Computed values

Ni₂VO₃(PO₄) in Cm by r²SCAN+U and HSE06 → highest electromechanical coupling k² in the thickness-shear mode 6.5 %, highest e31,f under substrate clamping 0.91 C/m2, maximum thin-film energy harvesting figure of merit 6.4 GPa
Cu₂MgGeTe₄ in I-42m by r²SCAN+rVV10 and r²SCAN → highest electromechanical coupling k² in the thickness-shear mode 0.0 %, highest e31,f under substrate clamping 0.05 C/m2, maximum thin-film energy harvesting figure of merit 0 GPa
PbSnTe₂ in R3m by r²SCAN+rVV10 and r²SCAN → highest electromechanical coupling k² in the thickness-shear mode 18.9 %, highest e31,f under substrate clamping 1.12 C/m2, maximum thin-film energy harvesting figure of merit 3.4 GPa
LiBaAs in P-6m2 by r²SCAN+rVV10 and r²SCAN → highest electromechanical coupling k² in the thickness-shear mode 2.5 %, highest e31,f under substrate clamping 0.38 C/m2, maximum thin-film energy harvesting figure of merit 1.2 GPa